First-principles data

r2SCAN shifted to the HSE06 gap run on Zn2GaSbO6 [R3] finished: refractive index at 589 nm (across c) = 2.01, refractive index at 589 nm (along c) = 1.98
r2SCAN+rVV10 shifted to the HSE06 gap run on triclinic C18H22N2O10 [P-1] finished: refractive index at 589 nm (at 44° from b) = 1.52, refractive index at 589 nm (at 47° from b) = 1.86, refractive index at 589 nm (at 32° from a) = 2.09
r2SCAN+rVV10 shifted to the HSE06 gap run on monoclinic lead europium iodide (PbEuI4) [C2/m] finished: refractive index at 589 nm (nearly perpendicular to the bc plane) = 2.11, refractive index at 589 nm (at 3° from c) = 2.16, refractive index at 589 nm (along b) = 2.18
r2SCAN shifted to the HSE06 gap run on tetragonal CuLaOS [P4/nmm] finished: refractive index at 589 nm (across c) = 2.65, refractive index at 589 nm (along c) = 2.50
r2SCAN shifted to the HSE06 gap run on tetragonal barium actinium zinc oxide (BaAc2ZnO5) [I4/mcm] finished: refractive index at 589 nm (across c) = 2.05, refractive index at 589 nm (along c) = 2.04
r2SCAN+rVV10 shifted to the HSE06 gap run on trigonal lithium magnesium scandium bromide (LiMgScBr6) [P-31c] finished: refractive index at 589 nm (across c) = 1.98, refractive index at 589 nm (along c) = 1.96
r2SCAN+rVV10 shifted to the HSE06 gap run on K2TlVSe4 [I-42m] finished: refractive index at 589 nm (across c) = 2.71, refractive index at 589 nm (along c) = 3.58
r2SCAN+rVV10 shifted to the HSE06 gap run on tetragonal NiFrPS4 [I4/mcm] finished: refractive index at 589 nm (across c) = 1.87, refractive index at 589 nm (along c) = 2.24
r2SCAN shifted to the HSE06 gap run on monoclinic Bi2Na3SbS6 [C2/m] finished: refractive index at 589 nm (at 35° from c) = 3.12, refractive index at 589 nm (at 50° from a) = 3.49, refractive index at 589 nm (along b) = 3.49
r2SCAN shifted to the HSE06 gap run on trigonal potassium thallium technetium fluoride (KTlTcF6) [P-31c] finished: refractive index at 589 nm (across c) = 1.61, refractive index at 589 nm (along c) = 1.59
r2SCAN shifted to the HSE06 gap run on monoclinic rubidium calcium protactinium oxide (Rb3Ca2PaO6) [C2/m] finished: refractive index at 589 nm (perpendicular to the ab plane) = 1.78, refractive index at 589 nm (along b) = 1.82, refractive index at 589 nm (along a) = 1.82
r2SCAN shifted to the HSE06 gap run on monoclinic VAgO2F2 [P2_1/m] finished: refractive index at 589 nm (at 25° from a) = 2.12, refractive index at 589 nm (at 42° from c) = 2.37, refractive index at 589 nm (along b) = 2.45
r2SCAN shifted to the HSE06 gap run on ScNbNi2Sn2 [R3m] finished: refractive index at 589 nm (across c) = 5.28, refractive index at 589 nm (along c) = 4.70
r2SCAN+rVV10 shifted to the HSE06 gap run on orthorhombic potassium copper protactinium telluride (KCuPaTe3) [Cmcm] finished: refractive index at 589 nm (along a) = 2.95, refractive index at 589 nm (along b) = 2.63, refractive index at 589 nm (along c) = 2.99
r2SCAN shifted to the HSE06 gap run on monoclinic TaSbO4 [Pc] finished: refractive index at 589 nm (at 22° from c) = 2.26, refractive index at 589 nm (along b) = 2.28, refractive index at 589 nm (at 31° from a) = 2.41 [experimental value: TaSbO4 (stibiotantalite, Pna21): refractive index 2.457 (at 589 nm, greatest principal value)]
r2SCAN+rVV10 shifted to the HSE06 gap run on rhombohedral dysprosium thulium sulfide (Dy3TmS6) [R-3] finished: refractive index at 589 nm (across c) = 2.47, refractive index at 589 nm (along c) = 2.43
r2SCAN+rVV10 shifted to the HSE06 gap run on KSbTeSe [P3m1] finished: refractive index at 589 nm (across c) = 5.09, refractive index at 589 nm (along c) = 3.54
r2SCAN+rVV10 shifted to the HSE06 gap run on Sb3O6TeCl [Cm] finished: refractive index at 589 nm (at 54° from c) = 1.91, refractive index at 589 nm (at 22° from a) = 1.97, refractive index at 589 nm (along b) = 2.11
r2SCAN+rVV10 shifted to the HSE06 gap run on BiO(NO3) [Pcca] finished: refractive index at 589 nm (along a) = 2.14, refractive index at 589 nm (along b) = 2.28, refractive index at 589 nm (along c) = 2.15
r2SCAN shifted to the HSE06 gap run on SrMo2O4(PO4)2 [P21/c] finished: refractive index at 589 nm (perpendicular to the bc plane) = 1.87, refractive index at 589 nm (along c) = 1.96, refractive index at 589 nm (along b) = 1.99
r2SCAN+rVV10 shifted to the HSE06 gap run on monoclinic rubidium sodium indium bromide (Rb2Na3InBr6) [C2/m] finished: refractive index at 589 nm (along b) = 1.84, refractive index at 589 nm (at 50° from c) = 1.84, refractive index at 589 nm (at 34° from a) = 1.87
r2SCAN+rVV10 shifted to the HSE06 gap run on monoclinic ReO2F3 [P2_1/c] finished: refractive index at 589 nm (along a) = 1.81, refractive index at 589 nm (perpendicular to the ab plane) = 1.89, refractive index at 589 nm (along b) = 2.05
r2SCAN shifted to the HSE06 gap+SOC run on rhombohedral cesium lead chloride (Cs6PbCl8) [R-3] finished: refractive index at 589 nm (across c) = 1.73, refractive index at 589 nm (along c) = 1.72
r2SCAN+rVV10 shifted to the HSE06 gap run on monoclinic potassium cadmium zinc bromide (KCdZnBr5) [C2/c] finished: refractive index at 589 nm (at 11° from a) = 1.89, refractive index at 589 nm (along b) = 1.90, refractive index at 589 nm (at 11° from c) = 1.93
r2SCAN shifted to the HSE06 gap run on Rb2YPuO4 [P2/m] finished: refractive index at 589 nm (along c) = 1.94, refractive index at 589 nm (perpendicular to the bc plane) = 2.07, refractive index at 589 nm (along b) = 2.13
r2SCAN+U shifted to the HSE06 gap run on trigonal barium vanadium molybdenum oxide (BaVMo2O8) [P-3m1] finished: refractive index at 589 nm (across c) = 3.97, refractive index at 589 nm (along c) = 2.67
r2SCAN+rVV10 shifted to the HSE06 gap run on Na2BiAuCl6 [P1] finished: refractive index at 589 nm (at 16° from c) = 1.91, refractive index at 589 nm (at 64° from b) = 1.94, refractive index at 589 nm (at 29° from a) = 2.02
r2SCAN+rVV10 shifted to the HSE06 gap run on monoclinic CrKP2Se7 [C2] finished: refractive index at 589 nm (nearly perpendicular to the ab plane) = 2.67, refractive index at 589 nm (along b) = 2.92, refractive index at 589 nm (at 4° from a) = 3.04
r2SCAN+rVV10 shifted to the HSE06 gap run on rhombohedral lead europium iodide (PbEu2I6) [R-3m] finished: refractive index at 589 nm (across c) = 2.16, refractive index at 589 nm (along c) = 2.06
r2SCAN shifted to the HSE06 gap run on Ag2CuMgCl6 [P1] finished: refractive index at 589 nm (at 9° from c) = 2.47, refractive index at 589 nm (at 50° from a) = 2.08, refractive index at 589 nm (at 34° from b) = 2.74
r2SCAN+rVV10 shifted to the HSE06 gap run on K4Ba2GeP4 [Cc] finished: refractive index at 589 nm (at 28° from a) = 2.77, refractive index at 589 nm (along b) = 2.86, refractive index at 589 nm (at 30° from c) = 2.90
r2SCAN shifted to the HSE06 gap run on triclinic copper zinc molybdenum oxide (CuZn11Mo12O48) [P1] finished: refractive index at 589 nm (at 49° from b) = 1.92, refractive index at 589 nm (at 12° from a) = 1.93, refractive index at 589 nm (at 24° from c) = 1.94